Computed values

crystal; space group; theory; result
cubic beryllium tungstate (BeWO₄); F4̄3m; PET-OMat-S+D3(BJ) (machine-learned potential); "cell volume (Z = 4) 492.5 Å³; volume per atom 20.52 Å³"
BaSrZr2O6; I-42m; vdW-DF3-opt1; cell volume (20 atoms) 285.1 Å³
hexagonal HfPt₂Ga; P6₃/mmc; PET-OMAD-S (machine-learned potential); cell volume (8 atoms) 134.1 Å³
RuO2; P42/mnm; LDA; "cell volume 60.66 Å³; number of atoms in the cell 6"
rhombohedral LaHfP₂; R3̄m; r²SCAN; "cell volume (hexagonal axes) 264.6 Å³; number of formula units Z 3"
cubic PdCu₇; Fm3̄m; HSE; "cell volume 397.5 Å³; number of atoms in the cell 32"
tetragonal SnPbSi₆; P4̄2m; GGA-PBE; cell volume (Z = 1) 194.8 Å³
monoclinic BaSbO₃; C2/m; r²SCAN; cell volume (Z = 4) 304.2 Å³
NiHf2S4; P-1; r²SCAN; "cell volume 264.3 Å³; number of formula units Z 2"
orthorhombic CaLaPdAu; Amm2; MACE-MPA-0 (machine-learned potential); "cell volume 207.0 Å³; number of formula units Z 2"
orthorhombic TaNi₃; Pmmn; EAM (force field); "cell volume (Z = 2) 95.45 Å³; volume per atom 11.93 Å³"
orthorhombic LiSrPd₄; Cmmm; LDA; "cell volume (Z = 2) 205.6 Å³; volume per atom 17.13 Å³"
CsNO3; Pmmn; r2SCAN+D3(BJ); cell volume (10 atoms) 171.6 Å³
MgSi2Se5; C2221; r2SCAN+rVV10; "cell volume 803.8 Å³; number of formula units Z 4"
orthorhombic CuAuGa₂; Imm2; r²SCAN; cell volume (8 atoms) 128.3 Å³
orthorhombic Ru₄GeSi; Pmn2₁; r²SCAN; "cell volume 160.5 Å³; number of formula units Z 2; volume per atom 13.37 Å³"
cubic ScGa₃; Fm3̄m; LDA; "cell volume 277.1 Å³; number of atoms in the cell 16"
CaMg2Ag3; P4/mmm; r²SCAN; cell volume (Z = 1) 122.0 Å³
rhombohedral Be₃HgZn₃S₇; R3m; SevenNet-0 (machine-learned potential); "cell volume (hexagonal axes) 781.8 Å³; number of formula units Z 3; volume per atom 18.61 Å³"
tetragonal ordered Ba₀.₅Sr₀.₅TiO₃; P4mm; r2SCANh; "cell volume (10 atoms) 123.5 Å³; volume per atom 12.35 Å³"
rhombohedral ScGaO₃; R3c; MACE-MPA-0 (machine-learned potential); cell volume (hexagonal axes, Z = 6) 328.6 Å³
tetragonal Ni₂CN; P4/mmm; PET-OMat-S (machine-learned potential); "cell volume (Z = 1) 33.59 Å³; volume per atom 8.399 Å³"
wurtzite gallium(III) phosphide; -; PET-MAD-S 1.6 (machine-learned potential); "cell volume 80.95 Å³; number of atoms in the cell 4"
tetragonal Cu₃NiAl₄; P4/mmm; r²SCAN; cell volume (8 atoms) 100.5 Å³
orthorhombic Co₄(SeO₃)₃Cl₂; Pnma; r2SCAN+U; "cell volume 1126 Å³; number of formula units Z 4"
hexagonal Hf₁₂TlPbGe₄C₆; P6̄; r²SCAN; "cell volume 397.2 Å³; number of formula units Z 1; volume per atom 16.55 Å³"
cubic Ti₆AlSnC₂; Fm3̄m; r²SCAN; "cell volume 591.8 Å³; number of atoms in the cell 40"
tetragonal OsAl₂; I4/mmm; GGA-PBE; "cell volume (6 atoms) 84.48 Å³; volume per atom 14.08 Å³"
rhombohedral Ga₂NP; R3m; LDA; cell volume (hexagonal axes, Z = 6) 360.8 Å³
rhombohedral Sc₃N; R3̄; r²SCAN; cell volume (hexagonal axes, 24 atoms) 442.1 Å³
LuScInF7; Amm2; r2SCAN+rVV10; cell volume (20 atoms) 302.2 Å³
orthorhombic NaOsO₃; Pnma; B3LYP; "cell volume (20 atoms) 221.0 Å³; volume per atom 11.05 Å³"